Computed values

## amorphous Al2O3-La2O3-HfO2 (molar ratio 70.1:16.8:13.1)
r2SCAN+rVV10 results
remark: a learned potential made the glass; this method failed its lab check; its conductivities tend to be low
Allen–Feldman thermal conductivity κ_AF at 300 K: 1.02 W m-1 K-1
heat diffusivity at 300 K: 0.431 mm²/s

## amorphous C69B16Si15 at 2.917 g/cm³
r2SCAN+rVV10 results
remark: a learned potential made the glass; this method failed its lab check; its conductivities tend to be low
Allen–Feldman thermal conductivity κ_AF at 300 K: 1.50 W m-1 K-1
heat diffusivity at 300 K: 0.671 mm²/s

## amorphous Se59Ge33Te8
r2SCAN+rVV10 results
remark: a learned potential made the glass; this method failed its lab check; its conductivities tend to be low
Allen–Feldman thermal conductivity κ_AF at 300 K: 0.146 W m-1 K-1
heat diffusivity at 300 K: 0.116 mm²/s

## amorphous Zn53In22Ga16Sn9 oxide
r2SCAN+rVV10 results
remark: a learned potential made the glass; this method failed its lab check; its conductivities tend to be low
Allen–Feldman thermal conductivity κ_AF at 300 K: 0.776 W m-1 K-1
heat diffusivity at 300 K: 0.296 mm²/s

## amorphous Si60Al32Zr8 oxynitride with 51% N
r2SCAN+rVV10 results
remark: a learned potential made the glass; this method failed its lab check; its conductivities tend to be low
Allen–Feldman thermal conductivity κ_AF at 300 K: 1.17 W m-1 K-1
heat diffusivity at 300 K: 0.545 mm²/s

## amorphous Te82Si12Se6
r2SCAN+rVV10 results
remark: a learned potential made the glass; this method failed its lab check; its conductivities tend to be low
Allen–Feldman thermal conductivity κ_AF at 300 K: 0.121 W m-1 K-1
heat diffusivity at 300 K: 0.110 mm²/s

## amorphous SnO2-ZnO-SiO2 (molar ratio 66:29:5)
r2SCAN+rVV10 results
remark: a learned potential made the glass; this method failed its lab check; its conductivities tend to be low
Allen–Feldman thermal conductivity κ_AF at 300 K: 0.785 W m-1 K-1
heat diffusivity at 300 K: 0.316 mm²/s

## amorphous Al2O3-TiO2 (molar ratio 37:63)
r2SCAN+rVV10 results
remark: a learned potential made the glass; this method failed its lab check; its conductivities tend to be low
Allen–Feldman thermal conductivity κ_AF at 300 K: 1.34 W m-1 K-1
heat diffusivity at 300 K: 0.521 mm²/s

## amorphous Si74H26 at 2.272 g/cm³
r2SCAN+rVV10 results
remark: a learned potential made the glass; this method failed its lab check; its conductivities tend to be low
Allen–Feldman thermal conductivity κ_AF at 300 K: 0.595 W m-1 K-1
heat diffusivity at 300 K: 0.325 mm²/s

## amorphous Ta60Zr32Ba8 oxide
r2SCAN+rVV10 results
remark: a learned potential made the glass; this method failed its lab check; its conductivities tend to be low
Allen–Feldman thermal conductivity κ_AF at 300 K: 0.769 W m-1 K-1
heat diffusivity at 300 K: 0.330 mm²/s

## amorphous SiO2-P2O5-MgO (molar ratio 76.1:8.7:15.2)
r2SCAN+rVV10 results
remark: a learned potential made the glass; this method failed its lab check; its conductivities tend to be low
Allen–Feldman thermal conductivity κ_AF at 300 K: 0.896 W m-1 K-1
heat diffusivity at 300 K: 0.500 mm²/s

## amorphous In2O3/SiO2-doped SnO2 (9.3 mol% In2O3 and 5.5 mol% SiO2)
r2SCAN+rVV10 results
remark: a learned potential made the glass; this method failed its lab check; its conductivities tend to be low
Allen–Feldman thermal conductivity κ_AF at 300 K: 0.774 W m-1 K-1
heat diffusivity at 300 K: 0.320 mm²/s

## amorphous Ge59Ta31Zr5Te5 oxide
r2SCAN+rVV10 results
remark: a learned potential made the glass; this method failed its lab check; its conductivities tend to be low
Allen–Feldman thermal conductivity κ_AF at 300 K: 0.604 W m-1 K-1
heat diffusivity at 300 K: 0.290 mm²/s

## amorphous Sn0.52In0.48O1.76
r2SCAN+rVV10 results
remark: a learned potential made the glass; this method failed its lab check; its conductivities tend to be low
Allen–Feldman thermal conductivity κ_AF at 300 K: 0.798 W m-1 K-1
heat diffusivity at 300 K: 0.325 mm²/s

## amorphous Si0.51C0.21N0.15H0.13 (2.253 g/cm3)
r2SCAN+rVV10 results
remark: a learned potential made the glass; this method failed its lab check; its conductivities tend to be low
Allen–Feldman thermal conductivity κ_AF at 300 K: 0.770 W m-1 K-1
heat diffusivity at 300 K: 0.442 mm²/s

## amorphous Al0.54Ba0.25Si0.16Sr0.05O1.19N0.16
r2SCAN+rVV10 results
remark: a learned potential made the glass; this method failed its lab check; its conductivities tend to be low
Allen–Feldman thermal conductivity κ_AF at 300 K: 0.696 W m-1 K-1
heat diffusivity at 300 K: 0.366 mm²/s